First-principles data

According to r2SCAN meta-GGA, Y5Se4S (space group I4/mmm, No. 139) has a unit-cell volume (20 atoms) of 467.2 Å³ and a volume per atom of 23.36 Å³.